DFT results

formula; space group; case; method; photovoltaic efficiency η under lamplight [%]; open-circuit voltage under lamp illumination [V]; short-circuit current density J_sc normalized to lamp irradiance [mA/W]; FF under lamp light [%]
monoclinic TaOI2Br; No. 12; light: lamp, lifetime: 1, gap: G0W0, bands: semilocal; a photovoltaic cell's simulation (drift-diffusion, with G0W0's gap and AMSET on r2SCAN's bands); 1.8; 1.25; 19; 76